compound & symmetry & theory & remark & result \\
\hline
ZrCl2 & Fm-3m, #225 & DFT (r2SCAN) & - & cell volume V (12 atoms) 253.4 Å³ \\
LaGaWO6 & P21/c, #14 & DFT (r2SCAN) & - & unit cell volume 444.2 Å³; number of atoms in the cell 36; volume per atom 12.34 Å³ \\
Sr4MnRh4Cu & P2/m, #10 & DFT (r2SCAN) & - & unit cell volume (Z = 1) 290.6 Å³ \\
Pb2SiS4 & P21/m, #11 & hybrid DFT (HSE06) & - & cell volume (Z = 2) 353.2 Å³; volume per atom 25.23 Å³ \\
Sc4N & P-3m1, #164 & DFT (r2SCAN) & - & cell volume (5 atoms) 97.70 Å³ \\
Ga5Sb4As & I-4 & PET-OMat-S+D3(BJ) (machine-learned potential) & - & unit cell volume (20 atoms) 550.5 Å³; volume per atom 27.52 Å³ \\
Ba2RhO4 & I4/mmm & DFT (r2SCAN) & - & cell volume V (Z = 2) 213.6 Å³ \\
YAlN2 & P3m1, #156 & DFT-PBE & - & volume of the unit cell (4 atoms) 57.92 Å³ \\
AgZn2GaO4 & Ama2 & SevenNet-0 (machine-learned potential) & - & unit cell volume 424.8 Å³; number of formula units Z 4 \\
ZrNbN2 & P3m1, #156 & DFT-PBE & - & conventional cell volume (4 atoms) 57.22 Å³ \\
W3MoS8 & Imm2 & r²SCAN+rVV10 & - & unit cell volume 433.6 Å³; number of formula units Z 2 \\
WMoRuNi & Pmm2, #25 & SG4 & - & unit cell volume (4 atoms) 54.97 Å³ \\
Sr4CdHgP2As2 & Pm & DFT (r2SCAN) & - & cell volume 299.1 Å³; number of formula units Z 1; volume per atom 29.91 Å³ \\
PaUTc2 & Fm-3m & DFT (r2SCAN) & - & unit cell volume (Z = 4) 317.4 Å³ \\
TiO2-II & - & MACE-MPA-0 (machine-learned potential) & - & volume of the unit cell (Z = 4) 126.9 Å³ \\
L12 LaPd3 & Pm-3m & HSEsol & - & conventional cell volume 71.48 Å³; number of atoms in the cell 4 \\
CdSe & P63mc, #186 & r²SCAN+rVV10 & - & volume of the conventional unit cell (Z = 8) 454.1 Å³; volume per atom 28.38 Å³ \\
Bi2CdS4 & I-42d, #122 & DFT (LDA) & - & volume of the conventional unit cell (28 atoms) 707.0 Å³ \\
alpha-B6O & - & optPBE-vdW & - & volume of the unit cell (hexagonal axes) 311.9 Å³; number of atoms in the cell 42 \\
NbCo & R-3m, #166 & DFT-PBEsol & - & cell volume V (hexagonal axes, Z = 3) 84.28 Å³ \\
ReMn2 & Cmcm, #63 & DFT-PBE & - & volume of the conventional unit cell 146.5 Å³; number of atoms in the cell 12 \\
YSc2AlN4 & I-4m2 & PET-MAD-S 1.6 (machine-learned potential) & - & cell volume V 185.9 Å³; number of formula units Z 2 \\
MgLaSn & Fmmm, #69 & DFT (LDA) & - & volume of the unit cell 654.7 Å³; number of formula units Z 8; volume per atom 27.28 Å³ \\
Ba3HfTi2O9 & P4mm, #99 & MACE-MPA-0 (machine-learned potential) & - & volume of the unit cell (Z = 1) 206.5 Å³ \\
Ni3VO4(AsO4) & C2/m, #12 & r²SCAN+U & - & volume of the unit cell 551.2 Å³; number of formula units Z 4 \\
MnHgS2 & Pmc21, #26 & PET-OMat-S (machine-learned potential) & not the ground state & cell volume 194.7 Å³; number of atoms in the cell 8; volume per atom 24.33 Å³ \\
ZrSiN2 & P4/mmm, #123 & DFT-PBE & - & unit cell volume 45.91 Å³; number of formula units Z 1; volume per atom 11.48 Å³ \\
InGaAs2 & P3m1, #156 & DFT-PBEsol & - & unit-cell volume 101.8 Å³; number of formula units Z 1 \\
PbHgS2 & R-3m, #166 & DFT-PBE & - & cell volume V (hexagonal axes) 290.1 Å³; number of atoms in the cell 12 \\
CuAl3As2Se2 & P-4m2, #115 & DFT-PBEsol & - & conventional cell volume 176.4 Å³; number of atoms in the cell 8 \\
SnP7 & P21/c, #14 & DFT (r2SCAN) & - & unit cell volume 710.1 Å³; number of atoms in the cell 32 \\
YInS3 & Pnma, #62 & DFT (r2SCAN) & - & volume of the unit cell (20 atoms) 442.5 Å³ \\